First-principles data

| Formula | Symmetry | Method | Result |
|---|---|---|---|
| SnPt6Ta | P4/mmm | optB88-vdW | volume of the unit cell 132.1 Å³; number of atoms in the cell 8; volume per atom 16.52 Å³ |
| TiGeSi | F222 | DFT (PBEsol) | cell volume V 351.3 Å³; number of atoms in the cell 24 |
| C4H5ClN2O4 | P21/c | r²SCAN+rVV10 | unit-cell volume 627.8 Å³; number of atoms in the cell 64 |
| Tl4WTeO12 | P321 | r²SCAN+rVV10 | unit cell volume (Z = 3) 713.3 Å³; volume per atom 13.21 Å³ |
| ordered Mg0.5Zn0.5O | Pmn21 | MACE-MPA-0 (machine-learned potential) | conventional cell volume (8 atoms) 102.5 Å³ |
| Cs3NiCoO5 | P3m1 | r2SCAN meta-GGA | volume of the conventional unit cell (10 atoms) 237.1 Å³ |
| AlGaTlP3 | Imm2 | DFT (PBE) | unit cell volume 277.3 Å³; number of atoms in the cell 12 |
| YbVO4 | I41/amd | r2SCAN meta-GGA | unit cell volume (24 atoms) 309.1 Å³; volume per atom 12.88 Å³ |
| WV | Pm-3m | PET-OMat-S (machine-learned potential) | unit cell volume 29.32 Å³; number of atoms in the cell 2 |
| MoIr3Co2 | P-6m2 | r2SCAN meta-GGA | unit cell volume (6 atoms) 81.40 Å³ |
| GaZnCuSe3 | Cm | HISS | unit-cell volume 265.8 Å³; number of atoms in the cell 12 |
| SiTe3O8 | Ia-3 | HSE06 hybrid DFT | cell volume V 1263 Å³; number of formula units Z 8 |